Q: What does r2SCAN+rVV10 with HSE06 band edges give for P-6m2 NbN(10-12) on I4/mmm Ba3In2O6(001), fit 2 (remark: this method failed a lab check: a barrier's change between two metals on one substrate)?
A: The electron barrier is -0.582 eV and the hole barrier is 2.70 eV.